First-principles data

formula; symmetry; functional; remark; result
amorphous arsenic-sulfur (23 at.% As and 77 at.% S); -; r²SCAN+rVV10; a learned potential made the glass; "harmonic vibrational heat capacity per unit mass at 500 K 0.569 J g⁻¹ K⁻¹; harmonic vibrational heat capacity per unit mass at 600 K 0.576 J g⁻¹ K⁻¹"
KInTe₂; I4/mcm; derived from AMSET without the carriers' screening of phonons (r²SCAN's bands fitted to HSE06's, with spin-orbit coupling), and from the phonons' Boltzmann equation (r²SCAN+rVV10); -; maximum n-type thermoelectric figure of merit at 600 K (κL scaled from 300 K) 0.35
Rb₆HgSe₄; P6₃mc; r²SCAN and r²SCAN+rVV10; signs depend on the cell's orientation; "EO coefficient r33 -2.36 pm/V; EO coefficient r13 -0.34 pm/V; EO coefficient r51 0.22 pm/V"
ScSe₂I₂; P-1; r²SCAN+rVV10; -; "energy above the convex hull 88 meV per atom; E_coh 3.51 eV atom⁻¹; D_calc 4.48 g/cm³; formation energy per atom including spin-orbit coupling -1.000 eV atom⁻¹"